Calculated properties

r2SCAN+rVV10 run on Na2AgPSe4 (I-4) finished: hole eff. mass (ab plane) = 0.88 m0, hole effective mass along [001] = 2.3 m0
r2SCAN+rVV10 run on DyI3 (C2/m) finished: hole effective mass at 13° from the normal to the ab plane = 0.65 m0, hole mass 13° off the a-axis = 1.8 m0, b-axis hole mass mh,b = 4.0 m0
DFT-r2SCAN run on AuIr(SO4)2 (C2/m) finished: b-axis hole mass mh,b = 1.0 m0, hole effective mass at 4° from the normal to the ab plane = 2.9 m0, hole mass 4° off the a-axis = 16 m0
r2SCAN+U run on CsNiAsO4 (R-3) finished: hole eff. mass (ab plane) = 10 m0
r2SCAN+rVV10 run on C15H10Cl3NO2 (P-1) finished: hole eff. mass (a direction) = 10 m0
DFT-r2SCAN run on Na2UTiN4 (P2/m) finished: hole mass 5° off the a-axis = 0.75 m0, b-axis hole mass mh,b = 0.91 m0, hole effective mass at 5° from the normal to the ab plane = 4.0 m0
r2SCAN+rVV10 run on Zn2GeBr6 (C2/c) finished: hole effective mass at 28° from the normal to the ab plane = 0.77 m0, effective mass of holes at an angle of 8° to [10−1] = 1.9 m0, b-axis hole mass mh,b = 3.1 m0
DFT-r2SCAN run on Cs3NaPu2O9 (P-3m1) finished: hole eff. mass (ab plane) = 3.8 m0, hole effective mass along [001] = 3.9 m0
r2SCAN+U run on KNiVO4·H2O (Pmn21) finished: hole eff. mass (a direction) = 3.7 m0, hole effective mass along [001] = 10 m0
r2SCAN+rVV10 run on KCuCdS2 (P2/c) finished: hole effective mass mh* at 3° from the (100) normal = 0.88 m0, b-axis hole mass mh,b = 1.4 m0, m* of holes at 3° from the c-axis = 3.0 m0
r2SCAN+U run on MnGe(BO3)2 (R-3) finished: hole eff. mass (ab plane) = 6.0 m0, hole effective mass along [001] = 8.9 m0
r2SCAN+rVV10 run on Rb2CeAcS4 (P2/m) finished: b-axis hole mass mh,b = 30 m0
DFT-r2SCAN run on NaGaH3BP2O10 (C2/c) finished: hole effective mass at 2° from the normal to the ab plane = 6.8 m0, b-axis hole mass mh,b = 10 m0, hole mass 2° off the a-axis = 16 m0
DFT-r2SCAN run on BaB2O4 (Imma) finished: hole eff. mass (a direction) = 1.0 m0, hole effective mass along [001] = 4.6 m0, b-axis hole mass mh,b = 7.7 m0
DFT-r2SCAN run on LiIn2PaS6 (R3) finished: hole eff. mass (ab plane) = 2.0 m0, hole effective mass along [001] = 2.8 m0
DFT-r2SCAN run on NdTmS3 (P2_1/m) finished: hole effective mass mh* at 15° from the (100) normal = 0.42 m0, b-axis hole mass mh,b = 1.4 m0, m* of holes at 15° from the c-axis = 1.5 m0
DFT-r2SCAN run on BaGeF6 (R-3m) finished: hole eff. mass (ab plane) = 5.3 m0, hole effective mass along [001] = 3.9 m0
r2SCAN+U run on CsRbFeF6 (I-4m2) finished: hole eff. mass (ab plane) = 8.9 m0
r2SCAN+U run on Li2Cr3(P2O7)2 (P-1) finished: m*h (∥ [101]) = 23 m0
r2SCAN+rVV10 run on CsKBr2F2 (I4mm) finished: hole eff. mass (ab plane) = 1.5 m0
DFT-r2SCAN run on WMn2P12 (C2/c) finished: b-axis hole mass mh,b = 0.77 m0, m* of holes at 23° from the c-axis = 0.99 m0, hole effective mass mh* at 23° from the (100) normal = 2.8 m0
r2SCAN+rVV10 run on C7H6N4S (P-1) finished: hole effective mass at 18° from the normal to the ab plane = 2.9 m0, effective mass of holes at an angle of 9° to [1−10] = 5.8 m0, hole mass 29° off the a-axis = 30 m0
DFT-r2SCAN run on CsSb(PO4)2 (P-3) finished: hole eff. mass (ab plane) = 6.6 m0, hole effective mass along [001] = 2.4 m0
r2SCAN+rVV10 run on TlIrCl6 (C2) finished: hole mass 4° off the a-axis = 0.95 m0, hole effective mass at 4° from the normal to the ab plane = 1.9 m0, b-axis hole mass mh,b = 21 m0
r2SCAN+U+rVV10 run on Cs2KMn2Cl7 (I4/mmm) finished: hole eff. mass (ab plane) = 7.8 m0, hole effective mass along [001] = 6.3 m0
DFT-r2SCAN run on MgIn2O4 (P4122) finished: hole eff. mass (ab plane) = 2.8 m0, hole effective mass along [001] = 8.6 m0
DFT-r2SCAN run on KNa2NpO4 (Fmmm) finished: hole effective mass along [001] = 5.3 m0, hole eff. mass (a direction) = 20 m0
DFT-r2SCAN run on CaPb2TeO6 (P2_1/c) finished: hole effective mass at 3° from the normal to the ab plane = 1.8 m0, b-axis hole mass mh,b = 2.5 m0, hole mass 3° off the a-axis = 4.4 m0
r2SCAN+U run on BaFe2Si2O7 (P2_1/c) finished: hole effective mass along [001] = 2.0 m0
r2SCAN+rVV10 run on AuScSnTe3 (P21/m) finished: b-axis hole mass mh,b = 0.18 m0, m*h (∥ [10−1]) = 0.29 m0, effective mass of holes at an angle of 15° to [101] = 0.78 m0
DFT-r2SCAN run on NH4Sb4F13 (I-4) finished: hole eff. mass (ab plane) = 6.9 m0, hole effective mass along [001] = 5.7 m0
r2SCAN+U run on NaMn(SO4)2 (P-1) finished: effective mass of holes at 8° to the ac-plane normal = 1.0 m0, hole mass 4° off the a-axis = 3.5 m0, hole effective mass at 4° from the normal to the ab plane = 9.3 m0